Computed values

| Compound | Symmetry | Functional | Result |
|---|---|---|---|
| hexagonal Ta5VN6 | P-6, no. 174 | N12 | unit cell volume 129.0 Å³; number of formula units Z 1 |
| monoclinic TlSr8Cu15O16 | C2/m, no. 12 | HSEsol | cell volume 1168 Å³; number of formula units Z 2 |